Simulation summary

1. Mg$_{2}$Sb$_{2}$S$_{4}$BrCl [Cm, monoclinic]: HSE06 hybrid DFT volume of the conventional unit cell 470.0 Å³, number of formula units Z 2, volume per atom 23.50 Å³
2. PtIn$_{2}$ [Fm$\bar{3}$m, cubic]: DFT (PBE) unit-cell volume 272.0 Å³, number of formula units Z 4